Computed values

Task: estimate the r²SCAN result for C3 Hf1 Nb2 (P-3m1).
Answer: per-axis rms displacement of Hf atoms from equilibrium at 298 K 0.048 Å, per-axis rms displacement of Nb atoms from equilibrium at 298 K 0.052 Å and per-axis rms displacement of C atoms from equilibrium at 298 K 0.058 Å

Q: What does r²SCAN+U give for Ba3 Fe2 O9 Pb1 (P-3m1)?
A: The g(E_F) is 0.14 per eV per atom.

Task: estimate the r²SCAN with HSE06 band edges result for a manganese-for-gallium substitution in Ga1 In3 O6 (R-3) (Wyck. 3a, frac. coords. 0 0 0, most defect-favoring growth limit) (remark: further charges may be stable).
Answer: formation energy at the VBM for charge state +1 -2.75 eV

Task: estimate the r²SCAN result for KTaO3 (Pm-3m).
Answer: zz component of the K electric-field-gradient tensor in its principal axis system 0.00 ×10²¹ V/m², zz component of the Ta electric-field-gradient tensor in its principal axis system 0.00 ×10²¹ V/m², zz component of the O electric-field-gradient tensor in its principal axis system 2.53 ×10²¹ V/m², η_Q(O) 0.00, O NQCC (absolute value) 1.56 MHz and highest ν_NQR(O) 0.469 MHz